r2SCAN+rVV10 gives monoclinic Al1 Sb1 Se1 (P21/m) a theoretical band gap of 1.46 eV.

DFT-r2SCAN gives hexagonal H3 O9 P3 Sc2 (P63/m) a strongest infrared line of 1004 cm-1, a strongest infrared line's intensity of 3326 km/mol, a total infrared intensity of 13315 km/mol and a highest polar longitudinal frequency of 2502 cm-1.

DFT-HSE06 predicts that trigonal La1 Mg1 P2 Pt2 (P-3m1) (remark: without LO-TO splitting) has a top optical phonon of 321 cm-1.

DFT-r2SCAN predicts that orthorhombic Co1 Ge2 (Pnnm) has a volume of 15.4 Å³/atom.

DFT-r2SCAN predicts that tetragonal Al4 In1 Rh1 Y1 (P4/mmm) has a nearest neighbours (Rh–Al) of 2.54 Å, a nearest neighbours (In–Al) of 3.07 Å and a nearest neighbours (Y–Al) of 3.07 Å.

r2SCAN0 predicts that rhombohedral ordered Ba0.75Sr0.25O (R3m) has a theoretical band gap of 4.44 eV.

DSH gives BaZnOSe (Cmcm) (on the lattice of BaZnOS) a theoretical band gap of 3.47 eV.

r2SCANh predicts that monoclinic ordered Sr0.125Ca0.875ZnO2 (Cm) has a volume of 12.1 Å³/atom.

PBEsol+SOC gives VClBr3 (Pmn21) (at 4 GPa) a density of states within about 0.2 eV of the Fermi level of 0.817 states/eV per atom, a largest spin moment on one atom of 1.007 μB and a largest orbital moment on one atom, in size of 0.020 μB.

HSE06 + spin-orbit coupling gives electron carriers in monoclinic Cu1 Sc1 Te2 (C2/m) a Seebeck coefficient at 900 K (doping 1e+18 per cm³) of 67 μV/K, a Seebeck coefficient at 900 K (doping 1e+19 per cm³) of -250 μV/K, a Seebeck coefficient at 900 K (doping 1e+20 per cm³) of -325 μV/K and a Seebeck coefficient at 900 K (doping 1e+21 per cm³) of -151 μV/K.

DFT-r2SCAN predicts that tetragonal Ga4 Ge1 Rh5 (P4/mmm) has an electrons per atom (filled shells, Rh 4d) of 8.4, a band centre from the Fermi level (filled shells, Rh 4d) of -3.16 eV, an electrons per atom (filled shells, Ga 4s) of 1.0, a band centre from the Fermi level (filled shells, Ga 4s) of -8.19 eV, an electrons per atom (filled shells, Ga 4p) of 2.0 and a band centre from the Fermi level (filled shells, Ga 4p) of -4.88 eV.

DFT-r2SCAN predicts that tetragonal O4 Sn2 Ti1 (P42/mbc) has a lattice thermal conductivity in its best direction at 300 K by the Boltzmann equation in r2SCAN of 5.64 W/(m K).

DFT-HSE06 gives orthorhombic P8 Pb1 Zn1 (Cmcm) a theoretical band gap of 0.63 eV.

r2SCAN+U gives AgW(PO4)2 (C2/m) a sizes of spin moments (with spin-orbit coupling, W) of 0.44 μB.

DFT-r2SCAN predicts that tetragonal P1 Si1 (I4mm) (on the lattice of GeP) has a phonon-limited resistivity at 300 K of 10.6 μΩ cm.

MACE-MPA-0 (machine-learned potential) gives ZrNb3Si2 (Fmm2) a volume of 17.1 Å³/atom.